First-principles data

Ni₂AuIn [Fm3̄m]; PBEsol+DMFT; electronic specific heat coefficient: 7.740 mJ/(mol K²)
Mg5Pt4Ge [P4/mmm]; r²SCAN; distance to the convex hull: 77 meV/atom; cohesive energy: 4.23 eV atom⁻¹; D(EF): 0.30 per eV per atom; unrenormalised electronic heat capacity coefficient: 7.1 mJ/(mol K²); mass density: 10.09 g cm⁻³; formation energy E_f calculated with spin–orbit coupling (SOC): -0.684 eV atom⁻¹
KAgPaSe4 [P21/m]; r²SCAN+rVV10; distance to the convex hull: 38 meV/atom; cohesive energy: 4.23 eV atom⁻¹; D(EF): 0.12 per eV per atom; unrenormalised electronic heat capacity coefficient: 2.03 mJ/(mol K²); mass density: 6.30 g cm⁻³; formation energy E_f calculated with spin–orbit coupling (SOC): -1.130 eV atom⁻¹
L12 AlCo₃; PBEsol+DMFT; electronic specific heat coefficient: 42.04 mJ/(mol K²)
CuAl2-type Ta₂Ni; first-order quasi-harmonic phonons in HSE06 (with r²SCAN's k-mesh correction); mean linear thermal expansivity αV/3 at 300 K from HSE06: 6.3 ×10⁻⁶ K⁻¹; average linear CTE (300–1000 K, HSE06): 6.6 ×10⁻⁶ K⁻¹; Grüneisen γ (300 K, HSE06): 1.70; HSE06 thermal pressure coefficient at 300 K: 4.38 MPa/K; HSE06-calculated bulk modulus in the Reuss approximation at T = 300 K: 227.6 GPa; constant-pressure heat capacity Cp at 300 K (HSE06): 72.9 J/(mol K)
CaCuSn2 [P21/m]; r²SCAN; distance to the convex hull: 20 meV/atom; cohesive energy: 3.52 eV atom⁻¹; D(EF): 0.27 per eV per atom; unrenormalised electronic heat capacity coefficient: 2.48 mJ/(mol K²); mass density: 5.92 g cm⁻³; formation energy E_f calculated with spin–orbit coupling (SOC): -0.397 eV atom⁻¹
In₂TiO₅ [Pnma]; r²SCAN, quasi-harmonic to first order, at constant pressure, with the electrons' part, if any; r2SCAN isobaric heat capacity at 300 K: 156.8 J/(mol K)
Ti₃CoIr₂Ga₂Al [Amm2]; r²SCAN; distance to the convex hull: 34 meV/atom; cohesive energy: 5.47 eV atom⁻¹; D(EF): 0.32 per eV per atom; unrenormalised electronic heat capacity coefficient: 6.75 mJ/(mol K²); mass density: 9.57 g cm⁻³; formation energy E_f calculated with spin–orbit coupling (SOC): -0.771 eV atom⁻¹
MnPt₉Cu₂ [P4/mmm]; r²SCAN; distance to the convex hull: 3 meV/atom; cohesive energy: 5.44 eV atom⁻¹; D(EF): 0.82 per eV per atom; unrenormalised electronic heat capacity coefficient: 23.0 mJ/(mol K²); mass density: 18.36 g cm⁻³; formation energy E_f calculated with spin–orbit coupling (SOC): -0.244 eV atom⁻¹
IrCo [I4₁/amd], (001) slab, 5.6-Å-thick slab; PBEsol+DMFT; electronic specific heat coefficient: 12.592 mJ/(mol K²)
K2AlF5·H2O [Cmcm]; r²SCAN; vibrational entropy at 50 K: 29 J/(mol K); vibrational entropy at 100 K: 81 J/(mol K); vibrational entropy at 200 K: 177 J/(mol K); vibrational entropy at 298 K: 252 J/(mol K); vibrational entropy at 600 K: 407 J/(mol K); vibrational entropy at 1000 K: 532 J/(mol K)
MnFe [P-3m1]; PBEsol+DMFT; electronic specific heat coefficient: 9.532 mJ/(mol K²)
WCo3 [Pmmn]; r²SCAN; vibrational entropy at 50 K: 6.4 J/(mol K); vibrational entropy at 100 K: 30.0 J/(mol K); vibrational entropy at 200 K: 78.4 J/(mol K); vibrational entropy at 298 K: 113.6 J/(mol K); vibrational entropy at 600 K: 180.4 J/(mol K); vibrational entropy at 1000 K: 230.4 J/(mol K)
Ba2MnZrSe5 [Cmc21]; r²SCAN+rVV10; vibrational entropy at 50 K: 55.8 J/(mol K); vibrational entropy at 100 K: 148.5 J/(mol K); vibrational entropy at 200 K: 281.7 J/(mol K); vibrational entropy at 298 K: 366.3 J/(mol K); vibrational entropy at 600 K: 520.2 J/(mol K); vibrational entropy at 1000 K: 634.5 J/(mol K)
Mg₂AlSi₂ [P4/mbm]; r²SCAN; distance to the convex hull: 124 meV/atom; cohesive energy: 3.27 eV atom⁻¹; D(EF): 0.29 per eV per atom; unrenormalised electronic heat capacity coefficient: 3.40 mJ/(mol K²); mass density: 2.45 g cm⁻³
LaNi₂P₂ [I4/mmm]; r²SCAN, quasi-harmonic to first order, at constant pressure, with the electrons' part, if any (remark: relaxed again to a c axis 9% longer than its try's); r2SCAN isobaric heat capacity at 300 K: 117.5 J/(mol K)
YHfSi [P4/nmm]; r²SCAN; distance to the convex hull: 67 meV/atom; cohesive energy: 5.73 eV atom⁻¹; D(EF): 0.59 per eV per atom; unrenormalised electronic heat capacity coefficient: 4.17 mJ/(mol K²); mass density: 7.29 g cm⁻³; formation energy E_f calculated with spin–orbit coupling (SOC): -0.676 eV atom⁻¹
huanghoite-(Ce) (BaCe(CO₃)₂F); r²SCAN+U; vibrational entropy at 50 K: 28 J/(mol K); vibrational entropy at 100 K: 80 J/(mol K); vibrational entropy at 200 K: 173 J/(mol K); vibrational entropy at 298 K: 242 J/(mol K); vibrational entropy at 600 K: 388 J/(mol K); vibrational entropy at 1000 K: 514 J/(mol K)
LaMg₄Ag [P6̄2m]; r²SCAN; distance to the convex hull: 0.0 meV/atom; cohesive energy: 2.46 eV atom⁻¹; D(EF): 0.62 per eV per atom; unrenormalised electronic heat capacity coefficient: 8.82 mJ/(mol K²); mass density: 3.90 g cm⁻³
Eu₄OBr₆ [P6₃mc]; r²SCAN+rVV10; vibrational entropy at 50 K: 91 J/(mol K); vibrational entropy at 100 K: 218 J/(mol K); vibrational entropy at 200 K: 383 J/(mol K); vibrational entropy at 298 K: 486 J/(mol K); vibrational entropy at 600 K: 674 J/(mol K); vibrational entropy at 1000 K: 813 J/(mol K)
Be2ScTaO6 [R-3]; r²SCAN, quasi-harmonic to first order, at constant pressure, with the electrons' part, if any; r2SCAN isobaric heat capacity at 300 K: 169 J/(mol K)
Mo₂Fe [Fmmm]; PBEsol+DMFT (remark: doubtful: the cells may differ in a second way, such as a distortion that only some of them made, so their differences needn't come from the stated change); electronic specific heat coefficient: 10.263 mJ/(mol K²)
Co₅Ni₂In₁₁ [C2], double counting: fixed, bands: pbesol, kelvin: 600; PBEsol+DMFT at 600 K with a fixed double counting; percentage of magnetic-ion-derived states at the poorer edge of the DMFT gap Eg, reported as 0 if Eg is zero or set by a wide band: 0.00 %; electronic heat capacity coefficient by DMFT: 128 mJ/(mol K²)
V₄Zn₂CN [P3̄m1]; r²SCAN; distance to the convex hull: 55 meV/atom; cohesive energy: 4.85 eV atom⁻¹; D(EF): 0.41 per eV per atom; unrenormalised electronic heat capacity coefficient: 7.68 mJ/(mol K²); mass density: 6.40 g cm⁻³